Calculated properties

Crystal  Symmetry  Functional  Remark  Result
Al7Bi4FeO18  P2  r²SCAN+U  -  total moment μ_tot 0.00 μB per formula unit
MnNa2O4Sn  Pmn21  r2SCAN  another spin order may be lower  magnetic moment 5.00 μB per formula unit
KLaRu2O6  I-42m  LDA  another spin order may be lower  magnetic moment 2.62 μB per formula unit
ScVO3  R3c  r²SCAN+D3(BJ)-ATM  another spin order may be lower  total spin moment 2.0 μB per formula unit
CaF2  I4/mmm  PBE  -  total magnetic moment per formula unit 0.00 μB
Ge3MgTe4  Cm  r²SCAN+rVV10  -  net magnetic moment 0.00 μB/formula unit
ClMgNbS2  P3m1  r²SCAN+rVV10  -  total magnetic moment per formula unit 0.00 Bohr magnetons
MnTaTe4  P2/m  rVV10  -  net magnetic moment 3.43 μB per formula unit
Nb2S6TiY  P6322  r2SCAN  -  net magnetic moment 0.00 μB per formula unit
pilsenite (Bi4Te3)  -  LDA  -  total spin moment 0.00 μB per formula unit
AsInS4  I-4  r2SCAN  -  net moment 0.00 μB/formula unit
Ag2BaGeS4  I-42m  r²SCAN+rVV10  -  total magnetic moment 0.00 μB per formula unit
Ba2Ir2O9Sr2  P-3m1  r2SCAN  another spin order may be lower  total magnetic moment 4.00 μB/formula unit
CrVO4  Pnc2  r2SCAN  -  total magnetic moment per formula unit 3.0 Bohr magnetons
AsTa2Te  R-3m  r²SCAN+rVV10  -  total moment μ_tot 0.00 μB per formula unit
Ce2H3Sb  P-3m1  r2SCAN  the magnetic order is undecided  total magnetic moment 0.00 μB/formula unit
ScAsO4  P2/c  HSE06  -  magnetic moment 0.00 μB/formula unit
Cr2ZrO8  P-3m1  r²SCAN+rVV10  -  net magnetic moment 0.00 μB/formula unit
CrH5Li3  Cm  r2SCAN  -  magnetic moment 0.00 μB per formula unit
GaO64Sc15Ta16  C2  r2SCAN  -  total moment μ_tot 0.00 μB per formula unit
Cu3Li5S4  P-42m  r²SCANh  -  magnetic moment 0.00 μB/formula unit
Nb6NiPd  I4/mmm  r2SCAN  -  net magnetic moment 0.00 μB per formula unit
CsNaPd4As4  P4/mmm  r2SCAN  -  magnetic moment 0.00 μB per formula unit
Mo2GaAlGe2  C2  r2SCAN  -  total moment μ_tot 0.00 μB per formula unit
AuCNaO3  C2/c  r2SCAN  -  net moment 0.00 μB/formula unit
Ca3Lu4O9  R3  r²SCAN+rVV10  -  total magnetic moment 0.00 μB per formula unit
PbNiO3  Pnma  r2SCAN  -  net moment 0.00 μB/formula unit
CaMn2O9P2  Pnma  r²SCAN+U  -  net moment 8.00 μB/formula unit
FrCoBr3  P63/mmc  r²SCAN+U+rVV10  -  magnetic moment 0.00 μB per formula unit
Cl7CoMgW  C2/m  r²SCAN+U+rVV10  the magnetic order is undecided  magnetic moment 3.0 μB per formula unit
AgHg3Pd2Ra3  P-62m  r2SCAN  -  magnetic moment 0.00 μB/formula unit
MoO6Sc2  P321  r²SCAN+U  -  magnetic moment per formula unit 0.00 μB